Simulation summary

Within DFT (LDA), ScRe₆Ge₆ (space group P6/mmm) is found to have a unit cell volume of 202.9 Å³ and a number of formula units Z of 1.